Calculated properties

monoclinic Au₂Sc₂O₃Se₃ (C2, #5) | PET-OMAD-S+D3(BJ) (machine-learned potential) | unit cell volume 334.8 Å³ | number of formula units Z 2